{"formula": "In2 O4 Pb1", "sg": "R-3m", "xc": "SCAN+rVV10", "calculated band gap [eV]": 0.00}
{"formula": "C1 N1 Ti4 Zn2", "sg": "P-3m1", "xc": "r2SCAN meta-GGA", "permittivity at 633 nm (ε1)": 1.8, "permittivity at 633 nm (ε2)": 14}
{"formula": "Tm2S3 (thulium(III) sulfide)", "sg": "R-3c", "xc": "r2SCAN meta-GGA", "electron Frohlich coupling": 2.18, "electron polaron binding [meV]": 86, "electron polaron mass [m_e]": 1.6, "hole Frohlich coupling": 1.93, "hole polaron binding [meV]": 76, "hole polaron mass [m_e]": 1.3}
{"formula": "Al2 Cu1 Ga1 Hf3 Rh2", "sg": "Amm2", "xc": "r2SCAN meta-GGA", "elastic constant (C44) [GPa]": 82.7, "elastic constant (C55) [GPa]": 103, "elastic constant (C66) [GPa]": 104}
{"formula": "B1 F1 K1 O4 P1", "sg": "Cc", "case": "hole carriers", "xc": "HSE06+SOC", "remark": "The holes are so heavy that they may hop rather than move in bands, which the calculation assumes", "Seebeck coefficient at 900 K (doping 1e+18 per cm³) [μV/K]": 896, "Seebeck coefficient at 900 K (doping 1e+19 per cm³) [μV/K]": 698, "Seebeck coefficient at 900 K (doping 1e+20 per cm³) [μV/K]": 500, "Seebeck coefficient at 900 K (doping 1e+21 per cm³) [μV/K]": 301}
{"formula": "Mg(ClO4)2 (magnesium perchlorate)", "sg": "P2_1/c", "case": "(0 1 0) surface, top layer O, then Cl and O", "xc": "r2SCAN meta-GGA", "surface energy [J/m2]": 0.27}
{"formula": "Ca2Ni3RhSb4", "sg": "P-4m2", "xc": "r2SCAN meta-GGA", "interband ε2 (0.5 eV)": 56, "interband ε2 (0.75 eV)": 48, "interband ε2 (1 eV)": 28, "interband ε2 (1.25 eV)": 22, "interband ε2 (1.5 eV)": 14, "interband ε2 (2 eV)": 10}
{"formula": "Os1 Pr3 Si1", "sg": "Fmmm", "xc": "r2SCAN meta-GGA", "density [g/cm³]": 8.17, "energy above competing phases [meV/atom]": 153, "states at Fermi level [per eV per atom]": 0.76}
{"formula": "Ac3 N2", "sg": "R-3m", "xc": "r2SCAN meta-GGA", "volume [Å³/atom]": 26.3}
{"formula": "Cu3 Nb1 Se3 Te1", "sg": "R3m", "case": "300 K", "xc": "r2SCAN meta-GGA", "frequency below which heat is carried (50%) [cm-1]": 35, "frequency below which heat is carried (90%) [cm-1]": 69}
{"formula": "Ga2 Pd1 Si1 Sr1", "sg": "C2", "xc": "HISS", "density of states within about 0.4 eV of the Fermi level [states/eV per atom]": 0.244}
{"formula": "Ag1 Cl4 Cu2 Rb1", "sg": "I222", "xc": "r²SCAN+rVV10", "mean Bader basin volume (Rb) [Å³]": 25.8, "mean Bader basin volume (Ag) [Å³]": 21.9, "mean Bader basin volume (Cu) [Å³]": 17.0, "mean Bader basin volume (Cl) [Å³]": 28.4}
{"formula": "ScSi2 (scandium disilicide)", "sg": "I4_1/amd", "xc": "r2SCAN meta-GGA", "elastic constant (C11) [GPa]": 206, "elastic constant (C12) [GPa]": 74.1, "elastic constant (C13) [GPa]": 57.1, "elastic constant (C33) [GPa]": 103, "elastic constant (C44) [GPa]": 86.0, "elastic constant (C66) [GPa]": 109}
{"formula": "B2 Li3 O6 Sc1", "sg": "P2_1/c", "xc": "r2SCAN meta-GGA", "mean on site force constant (Li) [N/m]": 72, "mean on site force constant (Sc) [N/m]": 276, "mean on site force constant (B) [N/m]": 617, "mean on site force constant (O) [N/m]": 321}
{"formula": "Ge(SeO3)2", "sg": "P21/c", "case": "interstitial H", "xc": "r²SCAN with HSE06 band edges", "zero phonon line (hole capture at charge 0) [eV]": 3.21, "relaxation energy (hole capture at charge 0) [eV]": 1.59, "emission peak if radiative (hole capture at charge 0) [eV]": 1.63, "emission width at 300 K (hole capture at charge 0) [eV]": 0.76}
{"formula": "ordered Sr0.5Ca0.5VO3", "sg": "Pmc2_1", "xc": "r²SCAN+U shifted to the HSE06 gap", "calculated onset above band gap [eV]": 0.19, "onset of direct absorption at 10 per μm [eV]": 2.59, "direct absorption at 589 nm [per μm]": 5.1, "efficiency of an ideal solar cell 0.5 μm thick by direct absorption [%]": 23.9}